Computed values

r2SCAN+U gives Na2UF6 in Immm, No. 71 an E_f of -3.61 eV/atom.
r2SCAN predicts that Ir2Zn3Al8 in Cmmm, No. 65 has an E_f of -0.40 eV/atom.
BLYP gives Pd5Ge in C2/m an E_f of -0.21 eV/atom.
HSE06 gives barium germanate in P212121, No. 19 an E_f of -2.36 eV/atom.
SevenNet-l3i5 (machine-learned potential) gives Cd2Hg2STe3 in R3m, No. 160 an E_f of -0.30 eV/atom.
r2SCAN gives skutterudite CeRu4As12 an E_f of -0.55 eV/atom.
MS-B86bl predicts that Hf3TaSe8 in P2/m (remark: doubtful: it includes the strain energy of another functional's geometry) has an E_f of -1.13 eV/atom.
BEEF-vdW gives RuPdZnGa in Pmmm, No. 47 an E_f of -0.40 eV/atom.
r2SCAN predicts that CaMgGa2 in Fm-3m, No. 225 has an E_f of -0.34 eV/atom.
r2SCAN gives Li3CuAl2O4F2 in P-3m1, No. 164 an E_f of -2.75 eV/atom.
r2SCAN gives potassium tellurite in P321, No. 150 an E_f of -1.63 eV/atom.
r2SCAN gives Li2GeO3 in C2/m an E_f of -2.13 eV/atom.
r2SCAN predicts that BaLaPt2 in P4/mmm, No. 123 has an E_f of -1.03 eV/atom.
r2SCAN predicts that Li8Ti12B32Cl in R-3m, No. 166 has an E_f of -0.90 eV/atom.
r2SCAN predicts that Mn2FeRh3 in P4/mmm, No. 123 has an E_f of -0.38 eV/atom.
r2SCAN predicts that K3Na3ZnF8 in R-3m has an E_f of -2.87 eV/atom.
LDA predicts that WPt in Pmma, No. 51 has an E_f of -0.28 eV/atom.
r2SCAN predicts that CaPu4O12 in C2/m, No. 12 has an E_f of -2.85 eV/atom.
r2SCAN predicts that Sc2Hf in C2/m, No. 12 has an E_f of 0.02 eV/atom.
r2SCAN predicts that Hf3VIr12 in P4/mmm has an E_f of -0.77 eV/atom.
r2SCAN predicts that MnCo4Ga3 in R-3m, No. 166 has an E_f of -0.21 eV/atom.
BLYP gives fluorite-type lutetium dihydride an E_f of -0.63 eV/atom. Experiment gives it a formation enthalpy of -208 kJ/mol.
r2SCAN+rVV10 predicts that HgBe3O4 in P21, No. 4 has an E_f of -2.29 eV/atom.
r2SCAN predicts that Ba6Sr5 in Immm, No. 71 has an E_f of 0.04 eV/atom.